DFT results

Ac2SbTe (I41/amd); GGA-PBEsol; net moment: 0.00 μB per formula unit
La₂Co₄Ge₃Sb (Amm2); r2SCAN meta-GGA; magnetic moment: 3.93 μB per formula unit
anti-PbCl2-type Cs₂Se; r²SCAN+rVV10; magnetic moment: 0.00 μB per formula unit
Co₂FeAl (Cmmm); DFT-LDA (remark: another spin order may be lower); total spin moment per formula unit: 4.91 μB